amorphous 75In<sub>2</sub>O<sub>3</sub>-25Ga<sub>2</sub>O<sub>3</sub> (mol%)
functional: r²SCAN+rVV10
remark: a learned potential made the glass
Cahill-Pohl minimum thermal conductivity at 300 K: 0.88 W/(m K)
Cahill-Pohl minimum thermal conductivity at high temperature: 0.97 W/(m K)
longitudinal speed of sound: 4.76 km/s
transverse speed of sound: 2.44 km/s

amorphous Ge20Sb5S48Te27
functional: r²SCAN+rVV10
remark: a learned potential made the glass; its conductivities tend to be high
Cahill-Pohl minimum thermal conductivity at 300 K: 0.27 W/(m K)
Cahill-Pohl minimum thermal conductivity at high temperature: 0.28 W/(m K)
longitudinal speed of sound: 2.33 km/s
transverse speed of sound: 1.28 km/s

amorphous Sb59S29Te12
functional: r²SCAN+rVV10
remark: a learned potential made the glass; its conductivities tend to be high
Cahill-Pohl minimum thermal conductivity at 300 K: 0.28 W/(m K)
Cahill-Pohl minimum thermal conductivity at high temperature: 0.29 W/(m K)
longitudinal speed of sound: 2.43 km/s
transverse speed of sound: 1.32 km/s

amorphous 42.9Al<sub>2</sub>O<sub>3</sub>-57.1TiO<sub>2</sub> (mol%)
functional: r²SCAN+rVV10
remark: a learned potential made the glass
Cahill-Pohl minimum thermal conductivity at 300 K: 1.4 W/(m K)
Cahill-Pohl minimum thermal conductivity at high temperature: 1.7 W/(m K)
longitudinal speed of sound: 7.49 km/s
transverse speed of sound: 3.96 km/s

amorphous In<sub>14</sub>Ge<sub>11</sub>Te<sub>75</sub>
functional: r²SCAN+rVV10
remark: a learned potential made the glass; its conductivities tend to be high
Cahill-Pohl minimum thermal conductivity at 300 K: 0.24 W/(m K)
Cahill-Pohl minimum thermal conductivity at high temperature: 0.25 W/(m K)
longitudinal speed of sound: 2.28 km/s
transverse speed of sound: 1.23 km/s

amorphous 77.2SnO<sub>2</sub>-8.7Ga<sub>2</sub>O<sub>3</sub>-14.1MgO (mol%)
functional: r²SCAN+rVV10
remark: a learned potential made the glass
Cahill-Pohl minimum thermal conductivity at 300 K: 1.0 W/(m K)
Cahill-Pohl minimum thermal conductivity at high temperature: 1.1 W/(m K)
longitudinal speed of sound: 5.45 km/s
transverse speed of sound: 2.81 km/s

amorphous 46HfO<sub>2</sub>-29ZrO<sub>2</sub>-25BaO (mol%)
functional: r²SCAN+rVV10
remark: a learned potential made the glass
Cahill-Pohl minimum thermal conductivity at 300 K: 0.75 W/(m K)
Cahill-Pohl minimum thermal conductivity at high temperature: 0.80 W/(m K)
longitudinal speed of sound: 4.30 km/s
transverse speed of sound: 2.24 km/s

amorphous 68.1Al<sub>2</sub>O<sub>3</sub>-23GeO<sub>2</sub>-8.8B<sub>2</sub>O<sub>3</sub> (mol%)
functional: r²SCAN+rVV10
remark: a learned potential made the glass
Cahill-Pohl minimum thermal conductivity at 300 K: 1.4 W/(m K)
Cahill-Pohl minimum thermal conductivity at high temperature: 1.8 W/(m K)
longitudinal speed of sound: 7.38 km/s
transverse speed of sound: 4.08 km/s

amorphous 86SiO<sub>2</sub>-14ZnO (mol%)
functional: r²SCAN+rVV10
remark: a learned potential made the glass
Cahill-Pohl minimum thermal conductivity at 300 K: 0.99 W/(m K)
Cahill-Pohl minimum thermal conductivity at high temperature: 1.1 W/(m K)
longitudinal speed of sound: 5.45 km/s
transverse speed of sound: 3.30 km/s

amorphous Sb<sub>43</sub>Ge<sub>24</sub>Se<sub>26</sub>Te<sub>7</sub>
functional: r²SCAN+rVV10
remark: a learned potential made the glass; its conductivities tend to be high
Cahill-Pohl minimum thermal conductivity at 300 K: 0.32 W/(m K)
Cahill-Pohl minimum thermal conductivity at high temperature: 0.33 W/(m K)
longitudinal speed of sound: 2.64 km/s
transverse speed of sound: 1.49 km/s

amorphous Si<sub>0.87</sub>Sr<sub>0.13</sub>O<sub>0.462</sub>N<sub>0.939</sub>
functional: r²SCAN+rVV10
remark: a learned potential made the glass
Cahill-Pohl minimum thermal conductivity at 300 K: 1.3 W/(m K)
Cahill-Pohl minimum thermal conductivity at high temperature: 1.7 W/(m K)
longitudinal speed of sound: 7.52 km/s
transverse speed of sound: 4.30 km/s

amorphous 63HfO<sub>2</sub>-19.9Al<sub>2</sub>O<sub>3</sub>-17.1Ta<sub>2</sub>O<sub>5</sub> (mol%)
functional: r²SCAN+rVV10
remark: a learned potential made the glass
Cahill-Pohl minimum thermal conductivity at 300 K: 0.96 W/(m K)
Cahill-Pohl minimum thermal conductivity at high temperature: 1.1 W/(m K)
longitudinal speed of sound: 4.89 km/s
transverse speed of sound: 2.64 km/s